At the DFT-r2SCAN level, the neutral N interstitial (N_i) in tetragonal AlPt3Si4Y2 (P-4m2) (30-atom supercell) shows a largest displacement of a host atom of 0.278 angstrom.

At the DFT-r2SCAN level, a neutral W interstitial (W_i) in cubic Ba2InO6W (Fm-3m) (30-atom supercell) shows a largest displacement of a host atom of 0.469 angstrom.

According to DFT-r2SCAN, a neutral Ba vacancy (V_Ba) in tetragonal Au2BaO2 (I4_1/amd) (30-atom supercell) has a largest displacement of a host atom of 0.449 angstrom.

At the DFT-r2SCAN level, a neutral K interstitial (K_i) in hexagonal dipotassium diselenide (KSe) (P-62m) (36-atom supercell) shows a largest displacement of a host atom of 0.360 angstrom.